According to r²SCAN, tetragonal AlFe2Ti (space group P4/mmm, tetragonal) has an interband ε2 (3 eV) of 17 and an interband ε2 (5 eV) of 8.7.

At the GGA-PBEsol level, rhombohedral KSbSe2 (space group R-3m, rhombohedral) (remark: doubtful) shows a static permittivity of 44.1.

At the r²SCAN level, rock-salt AsZr shows a states at the Fermi level of 0.50 per eV per atom.

According to r²SCAN, orthorhombic Ag2PtY5 (space group Pbam, orthorhombic) has an absorption of a small sphere in water (400 to 700 nm) of 25 μm²/μm³ and an absorption of a small sphere in water (700 to 1350 nm) of 6.2 μm²/μm³.

According to N12, rhombohedral CdHg3SeTe3 (space group R3m, rhombohedral) has an energy of formation of -0.21 eV per atom.

At the r²SCAN level, hexagonal BaGaNdO7Zn3 (space group P6_3mc, hexagonal) shows a powder d of 0.94 pm/V, a largest d with pump and harmonic polarised alike of 2.24 pm/V and a Miller ratio of 0.042 pm/V.

At the r²SCAN level, Sr2MgAg2 (space group C2/m) shows an interband ε2 (0.5 eV) of 96, an interband ε2 (0.75 eV) of 52, an interband ε2 (1 eV) of 31, an interband ε2 (1.25 eV) of 21, an interband ε2 (1.5 eV) of 15 and an interband ε2 (2 eV) of 7.7.

According to Stillinger-Weber (force field), orthorhombic S2Te3Zn5 (space group Imm2, orthorhombic) (remark: without LO-TO splitting) has a top optical phonon of 431 cm⁻¹.

According to r2SCAN+U, AgNiF3 (space group R-3) has a Curie Weiss temperature of 0.97 K.

According to r²SCAN, rhombohedral Au4MgSrZn2 (space group R-3m, rhombohedral) has a reflectance (450 nm) of 59 %, a reflectance (550 nm) of 71 %, a reflectance (633 nm) of 78 % and a reflectance (650 nm) of 78 %.

At the r²SCAN level, tetragonal C5Nb2Ta3 (space group I4/mmm, tetragonal) shows a net moment of 0.00 μB per atom.

According to r2SCAN with HSE06 band edges, the point defect V_O in Ruddlesden–Popper Ba3O7Sn2 (crystallographic site 2b, atomic coordinates (0, 0, 0.5)) (remark: further charges may be stable) has a transition level above valence band (+2/+1) of 2.60 eV, a transition level below conduction band (+2/+1) of 0.94 eV, a transition level above valence band (+1/0) of 2.70 eV and a transition level below conduction band (+1/0) of 0.84 eV.

According to r2SCAN+rVV10, orthorhombic AlCdSbSe (space group Pmn2_1, orthorhombic) (temperature: 300) has a lattice thermal conductivity along c at 300 K by the Boltzmann equation in r2SCAN of 6.15 W/(m K).

According to r²SCAN, matlockite-type ClOTb(001) (Cl-terminated, with Tb beneath) (remark: 4f levels left out) has a calculated gap at face of 5.55 eV.

At the r2SCAN+rVV10 level, monoclinic AlGa2Te3 (space group C2/m, monoclinic) shows an energy of formation of -0.43 eV per atom.

At the r2SCAN+rVV10 shifted to the HSE06 gap level, C9H12O3 (space group P-1) shows a refractive index at 589 nm (nearly perpendicular to the ac plane) of 1.55, a refractive index at 589 nm (at 48° from c) of 1.61 and a refractive index at 589 nm (at 39° from a) of 1.69.